Task: estimate the r2SCAN result for TiTaIrRu₅ (space group Pmm2).
Answer: cell volume 114.5 Å³, number of formula units Z 1 and volume per atom 14.31 Å³

Q: What does r2SCAN give for Ce₂PS (space group I4₁/amd)?
A: The volume of the conventional unit cell (16 atoms) is 407.0 Å³.

Q: What does r2SCAN give for Mg₂La₂Bi₂O (space group I4/mmm)?
A: The conventional cell volume is 343.3 Å³, the number of atoms in the cell is 14 and the volume per atom is 24.52 Å³.

Q: What does r2SCAN give for Sr₂RuNbO₆ (space group I4/m)?
A: The volume of the unit cell (20 atoms) is 251.2 Å³ and the volume per atom is 12.56 Å³.